When Li3InRh2O6 (C2/m) is calculated with r2SCAN with spin–orbit coupling, the r2SCAN gap with the coupling is 2.01 eV.
When AgK₂SbCl₆ (P1̄, No. 2) is calculated with r2SCAN with spin–orbit coupling, the r2SCAN gap with the coupling is 2.00 eV.
When SnPbPd₂Sc₂Li₂ (P4̄m2, No. 115) is calculated with r2SCAN with spin–orbit coupling, the r2SCAN gap with the coupling is 0.42 eV.
We ran r2SCAN with spin–orbit coupling on C₆H₁₅N₃O₁₀P₂ (P2₁, No. 4) and found that its r2SCAN gap with the coupling is 5.02 eV.
We ran r2SCAN with spin–orbit coupling on C₄H₉Cl₃Sn (P2₁/m, No. 11) and found that its r2SCAN gap with the coupling is 3.76 eV.
We ran r2SCAN with spin–orbit coupling on Be₃ZnTlF₉ (P6̄c2, No. 188) and found that its r2SCAN gap with the coupling is 5.37 eV.
We ran r2SCAN with spin–orbit coupling on W3Te4Se2 (P-6m2) and found that its r2SCAN gap with the coupling is 0.18 eV.
When W3Se2S4 (P3m1) is calculated with r2SCAN with spin–orbit coupling, the r2SCAN gap with the coupling is 0.81 eV.
When Ti₃Ca₂O₈ (P6₃mc, No. 186) is calculated with r2SCAN with spin–orbit coupling, the r2SCAN gap with the coupling is 2.95 eV.
We ran r2SCAN with spin–orbit coupling on MgNa₂GeCl₆ (R3, No. 146) and found that its r2SCAN gap with the coupling is 4.09 eV.
We ran r2SCAN with spin–orbit coupling on AuNa₃H₄ (Pmn2₁, No. 31) and found that its r2SCAN gap with the coupling is 2.20 eV.